Calculated properties

Crystal  Symmetry  Theory  Magnetic moment [μB/formula unit]
SrCu4Si  #187  r²SCAN  0.00